At the r²SCAN+SOC level, SrS₃ (P-42₁m) shows a undoped Seebeck coefficient (900 K) of -445 μV/K.